With r²SCAN, we obtain for Co2Ir in Immm a states at the Fermi level of 0.79 per eV per atom.

With r²SCAN, we obtain for Ti3InC2 in P63/mmc a states at the Fermi level of 0.27 per eV per atom.

With r²SCAN, we obtain for Ba3Pd4Al7 in C2/m a states at the Fermi level of 0.49 per eV per atom.

With r²SCAN, we obtain for Mg2ZnGa8 in P4/mmm a states at the Fermi level of 0.32 per eV per atom.

Calculations on La2Zn3In3 in Pmmm with r²SCAN yield a states at the Fermi level of 0.51 per eV per atom.

With r²SCAN, we obtain for Ti8CuSb2 in C2/m a states at the Fermi level of 0.77 per eV per atom.

With r²SCAN, we obtain for TiGeSi in Fdd2 a states at the Fermi level of 0.36 per eV per atom.

Calculations on SrAuIn6 in P4/mmm with r²SCAN yield a states at the Fermi level of 0.32 per eV per atom.

With r²SCAN, we obtain for Ag4Zn5Ga in P4/mmm a states at the Fermi level of 0.28 per eV per atom.

With r²SCAN, we obtain for BaPd3In2 in Cmcm a states at the Fermi level of 0.32 per eV per atom.

Calculations on Ba3Au3O in C2/m with r²SCAN yield a states at the Fermi level of 0.62 per eV per atom.

Calculations on Ta2V4Ga3C3 in C2/c with r²SCAN yield a states at the Fermi level of 0.55 per eV per atom.

With r²SCAN, we obtain for Hf6Zn5In in Immm a states at the Fermi level of 0.52 per eV per atom.

With r²SCAN, we obtain for ZrIrSn in F-43m a states at the Fermi level of 1.59 per eV per atom.

Calculations on Ta2GeC in P63/mmc with r²SCAN yield a states at the Fermi level of 0.29 per eV per atom.

Calculations on Y2InGe in P21/m with r²SCAN yield a states at the Fermi level of 0.64 per eV per atom.

With r²SCAN, we obtain for Na4Ag in I41/a a states at the Fermi level of 0.37 per eV per atom.

With r²SCAN, we obtain for YbCuW2O8 in P2/c a states at the Fermi level of 0.54 per eV per atom.

Calculations on Sc2HfTaC4 in P2/m with r²SCAN yield a states at the Fermi level of 0.31 per eV per atom.

Calculations on NbCoRu in P63/mmc with r²SCAN yield a states at the Fermi level of 0.58 per eV per atom.

Calculations on Rh7Pt4Ga in P-1 with r²SCAN yield a states at the Fermi level of 1.22 per eV per atom.

With r²SCAN, we obtain for Sc4Mg3In in I4/mmm a states at the Fermi level of 0.69 per eV per atom.

With r2SCAN+rVV10, we obtain for Y2Se5 in Cmcm a states at the Fermi level of 0.14 per eV per atom.

Calculations on Cr3MnB4 in Pmm2 with r²SCAN yield a states at the Fermi level of 0.48 per eV per atom.

With r²SCAN, we obtain for Y2RhCu3Ge4 in P-4m2 a states at the Fermi level of 0.43 per eV per atom.

With r²SCAN, we obtain for CoAu2Zn5 in I4/mmm a states at the Fermi level of 0.23 per eV per atom.

With r²SCAN, we obtain for NaSi6 in Cmcm a states at the Fermi level of 0.26 per eV per atom.

Calculations on CrRuRhSi in F-43m with r²SCAN yield a states at the Fermi level of 0.89 per eV per atom.

Calculations on MnRh3Zn4 in P4/mmm with r²SCAN yield a states at the Fermi level of 0.35 per eV per atom.

Calculations on BaScCr2O8 in P-3m1 with r2SCAN+U yield a states at the Fermi level of 0.41 per eV per atom.

Calculations on Ir2GaAl in P4/mmm with r²SCAN yield a states at the Fermi level of 0.25 per eV per atom.

Calculations on Zr2TiPtN in P4/mmm with r²SCAN yield a states at the Fermi level of 0.58 per eV per atom.